monoclinic Ba2PdIn2 in C2/m, no. 12 was studied in r2SCAN meta-GGA, where its plasma energy ħω_p equals 2.80 eV, its rms Fermi velocity ⟨v_F²⟩^(1/2) equals 3.62 ×10⁵ m/s, its electrical resistivity times electron MFP equals 25.9 ×10⁻¹⁶ Ω m², its ħω_p,min equals 1.72 eV, its maximum plasma frequency equals 3.86 eV and its ρ × λ (best axis) equals 14.3 ×10⁻¹⁶ Ω m².
Within r2SCAN meta-GGA, orthorhombic TbPdGa in Pnma, no. 62 is found to have a plasma energy ħω_p of 3.70 eV, an rms Fermi velocity ⟨v_F²⟩^(1/2) of 4.40 ×10⁵ m/s, an electrical resistivity times electron MFP of 16.7 ×10⁻¹⁶ Ω m², a ħω_p,min of 3.00 eV, a maximum plasma frequency of 4.05 eV and a ρ × λ (best axis) of 14.2 ×10⁻¹⁶ Ω m².
Sc5PS4 in Immm was studied in r2SCAN meta-GGA, where its plasma energy ħω_p equals 5.62 eV, its rms Fermi velocity ⟨v_F²⟩^(1/2) equals 6.81 ×10⁵ m/s, its electrical resistivity times electron MFP equals 11.1 ×10⁻¹⁶ Ω m², its ħω_p,min equals 5.22 eV, its maximum plasma frequency equals 6.06 eV and its ρ × λ (best axis) equals 9.65 ×10⁻¹⁶ Ω m².
Within r2SCAN meta-GGA, trigonal SrIn6Sn2 in P-3m1, no. 164 is found to have a plasma energy ħω_p of 5.66 eV, an rms Fermi velocity ⟨v_F²⟩^(1/2) of 9.91 ×10⁵ m/s, an electrical resistivity times electron MFP of 16.8 ×10⁻¹⁶ Ω m², a ħω_p,min of 2.99 eV, a maximum plasma frequency of 6.60 eV and a ρ × λ (best axis) of 12.8 ×10⁻¹⁶ Ω m².
La8NiCu2 in C2/m was studied in r2SCAN meta-GGA, where its plasma energy ħω_p equals 2.41 eV, its rms Fermi velocity ⟨v_F²⟩^(1/2) equals 2.77 ×10⁵ m/s, its electrical resistivity times electron MFP equals 25.2 ×10⁻¹⁶ Ω m², its ħω_p,min equals 1.83 eV, its maximum plasma frequency equals 2.78 eV and its ρ × λ (best axis) equals 19.3 ×10⁻¹⁶ Ω m².
monoclinic CaAu2Ga5 in C2/m, no. 12 was studied in r2SCAN meta-GGA, where its plasma energy ħω_p equals 5.45 eV, its rms Fermi velocity ⟨v_F²⟩^(1/2) equals 8.05 ×10⁵ m/s, its electrical resistivity times electron MFP equals 14.0 ×10⁻¹⁶ Ω m², its ħω_p,min equals 4.94 eV, its maximum plasma frequency equals 5.90 eV and its ρ × λ (best axis) equals 12.4 ×10⁻¹⁶ Ω m².
Within r2SCAN meta-GGA, Hf4Ge2CN in P-3m1 is found to have a plasma energy ħω_p of 5.45 eV, an rms Fermi velocity ⟨v_F²⟩^(1/2) of 7.07 ×10⁵ m/s, an electrical resistivity times electron MFP of 12.3 ×10⁻¹⁶ Ω m², a ħω_p,min of 3.96 eV, a maximum plasma frequency of 6.05 eV and a ρ × λ (best axis) of 10.4 ×10⁻¹⁶ Ω m².
Within r2SCAN meta-GGA, orthorhombic Sc3OsC4 in Immm, no. 71 is found to have a plasma energy ħω_p of 3.55 eV, an rms Fermi velocity ⟨v_F²⟩^(1/2) of 4.47 ×10⁵ m/s, an electrical resistivity times electron MFP of 18.3 ×10⁻¹⁶ Ω m², a ħω_p,min of 1.93 eV, a maximum plasma frequency of 5.11 eV and a ρ × λ (best axis) of 8.92 ×10⁻¹⁶ Ω m².
tetragonal MoRh4 in I4/m, no. 87 was studied in r2SCAN meta-GGA, where its plasma energy ħω_p equals 5.39 eV, its rms Fermi velocity ⟨v_F²⟩^(1/2) equals 3.77 ×10⁵ m/s, its electrical resistivity times electron MFP equals 7.23 ×10⁻¹⁶ Ω m², its ħω_p,min equals 5.20 eV, its maximum plasma frequency equals 5.48 eV and its ρ × λ (best axis) equals 7.17 ×10⁻¹⁶ Ω m².
Within r²SCAN+rVV10, trigonal BiNi2Te3 in P-3m1, no. 164 is found to have a plasma energy ħω_p of 4.13 eV, an rms Fermi velocity ⟨v_F²⟩^(1/2) of 5.16 ×10⁵ m/s, an electrical resistivity times electron MFP of 16.0 ×10⁻¹⁶ Ω m², a ħω_p,min of 3.30 eV, a maximum plasma frequency of 4.49 eV and a ρ × λ (best axis) of 13.8 ×10⁻¹⁶ Ω m².
tetragonal DyCo2Si2 in I4/mmm, no. 139 was studied in r2SCAN meta-GGA, where its plasma energy ħω_p equals 4.04 eV, its rms Fermi velocity ⟨v_F²⟩^(1/2) equals 4.60 ×10⁵ m/s, its electrical resistivity times electron MFP equals 15.0 ×10⁻¹⁶ Ω m², its ħω_p,min equals 3.44 eV, its maximum plasma frequency equals 5.02 eV and its ρ × λ (best axis) equals 10.8 ×10⁻¹⁶ Ω m².
Within r2SCAN meta-GGA, Ca2RhIrSi2 in Ibam is found to have a plasma energy ħω_p of 3.13 eV, an rms Fermi velocity ⟨v_F²⟩^(1/2) of 4.22 ×10⁵ m/s, an electrical resistivity times electron MFP of 22.7 ×10⁻¹⁶ Ω m², a ħω_p,min of 3.00 eV, a maximum plasma frequency of 3.26 eV and a ρ × λ (best axis) of 22.0 ×10⁻¹⁶ Ω m².
Within r2SCAN meta-GGA, Y2Pt4AuGa3 in P-4m2 is found to have a plasma energy ħω_p of 4.17 eV, an rms Fermi velocity ⟨v_F²⟩^(1/2) of 5.53 ×10⁵ m/s, an electrical resistivity times electron MFP of 16.6 ×10⁻¹⁶ Ω m², a ħω_p,min of 3.80 eV, a maximum plasma frequency of 4.34 eV and a ρ × λ (best axis) of 15.0 ×10⁻¹⁶ Ω m².
Within r2SCAN meta-GGA, orthorhombic MgAg2Ga3 in Cmmm, no. 65 is found to have a plasma energy ħω_p of 7.99 eV, an rms Fermi velocity ⟨v_F²⟩^(1/2) of 11.5 ×10⁵ m/s, an electrical resistivity times electron MFP of 9.23 ×10⁻¹⁶ Ω m², a ħω_p,min of 7.69 eV, a maximum plasma frequency of 8.57 eV and a ρ × λ (best axis) of 8.33 ×10⁻¹⁶ Ω m².
Within r2SCAN meta-GGA, orthorhombic Sc4SnGeN in Cmcm, no. 63 is found to have a plasma energy ħω_p of 1.95 eV, an rms Fermi velocity ⟨v_F²⟩^(1/2) of 2.00 ×10⁵ m/s, an electrical resistivity times electron MFP of 28.4 ×10⁻¹⁶ Ω m², a ħω_p,min of 1.85 eV, a maximum plasma frequency of 2.02 eV and a ρ × λ (best axis) of 26.7 ×10⁻¹⁶ Ω m².
orthorhombic Hf6NbIr5 in Cmmm, no. 65 was studied in r2SCAN meta-GGA, where its plasma energy ħω_p equals 4.34 eV, its rms Fermi velocity ⟨v_F²⟩^(1/2) equals 5.17 ×10⁵ m/s, its electrical resistivity times electron MFP equals 14.0 ×10⁻¹⁶ Ω m², its ħω_p,min equals 4.00 eV, its maximum plasma frequency equals 4.88 eV and its ρ × λ (best axis) equals 11.5 ×10⁻¹⁶ Ω m².
Within r2SCAN meta-GGA, Nb6Zn7 in R-3m is found to have a plasma energy ħω_p of 2.28 eV, an rms Fermi velocity ⟨v_F²⟩^(1/2) of 3.14 ×10⁵ m/s, an electrical resistivity times electron MFP of 32.4 ×10⁻¹⁶ Ω m², a ħω_p,min of 2.02 eV, a maximum plasma frequency of 2.73 eV and a ρ × λ (best axis) of 25.0 ×10⁻¹⁶ Ω m².
Cr2FeCo9 in P4/mmm was studied in r2SCAN meta-GGA, where its plasma energy ħω_p equals 3.70 eV, its rms Fermi velocity ⟨v_F²⟩^(1/2) equals 2.67 ×10⁵ m/s, its electrical resistivity times electron MFP equals 11.5 ×10⁻¹⁶ Ω m², its ħω_p,min equals 3.43 eV, its maximum plasma frequency equals 3.83 eV and its ρ × λ (best axis) equals 10.5 ×10⁻¹⁶ Ω m².
Mn4NiIrAl2 in P-4m2 was studied in r2SCAN meta-GGA, where its plasma energy ħω_p equals 3.97 eV, its rms Fermi velocity ⟨v_F²⟩^(1/2) equals 4.25 ×10⁵ m/s, its electrical resistivity times electron MFP equals 13.9 ×10⁻¹⁶ Ω m², its ħω_p,min equals 2.89 eV, its maximum plasma frequency equals 4.41 eV and its ρ × λ (best axis) equals 11.6 ×10⁻¹⁶ Ω m².
Ca2Pd3Ga4Ge in P-4m2 was studied in r2SCAN meta-GGA, where its plasma energy ħω_p equals 4.93 eV, its rms Fermi velocity ⟨v_F²⟩^(1/2) equals 6.48 ×10⁵ m/s, its electrical resistivity times electron MFP equals 13.5 ×10⁻¹⁶ Ω m², its ħω_p,min equals 2.84 eV, its maximum plasma frequency equals 5.70 eV and its ρ × λ (best axis) equals 10.1 ×10⁻¹⁶ Ω m².
rhombohedral BaRh2Cu in R3m, no. 160 was studied in r2SCAN meta-GGA, where its plasma energy ħω_p equals 3.24 eV, its rms Fermi velocity ⟨v_F²⟩^(1/2) equals 3.31 ×10⁵ m/s, its electrical resistivity times electron MFP equals 18.3 ×10⁻¹⁶ Ω m², its ħω_p,min equals 0.88 eV, its maximum plasma frequency equals 3.92 eV and its ρ × λ (best axis) equals 12.4 ×10⁻¹⁶ Ω m².
tetragonal LaPdAl5 in P4/mmm, no. 123 was studied in r2SCAN meta-GGA, where its plasma energy ħω_p equals 5.04 eV, its rms Fermi velocity ⟨v_F²⟩^(1/2) equals 7.43 ×10⁵ m/s, its electrical resistivity times electron MFP equals 15.7 ×10⁻¹⁶ Ω m², its ħω_p,min equals 3.56 eV, its maximum plasma frequency equals 5.64 eV and its ρ × λ (best axis) equals 13.1 ×10⁻¹⁶ Ω m².
Within r2SCAN meta-GGA, monoclinic Mg2Pd8Al in C2/m, no. 12 is found to have a plasma energy ħω_p of 4.30 eV, an rms Fermi velocity ⟨v_F²⟩^(1/2) of 6.08 ×10⁵ m/s, an electrical resistivity times electron MFP of 17.5 ×10⁻¹⁶ Ω m², a ħω_p,min of 3.40 eV, a maximum plasma frequency of 4.89 eV and a ρ × λ (best axis) of 14.4 ×10⁻¹⁶ Ω m².
Within r2SCAN meta-GGA, tetragonal CaPd2PtB in P4/mmm, no. 123 is found to have a plasma energy ħω_p of 4.57 eV, an rms Fermi velocity ⟨v_F²⟩^(1/2) of 4.74 ×10⁵ m/s, an electrical resistivity times electron MFP of 12.3 ×10⁻¹⁶ Ω m², a ħω_p,min of 4.38 eV, a maximum plasma frequency of 4.94 eV and a ρ × λ (best axis) of 10.2 ×10⁻¹⁶ Ω m².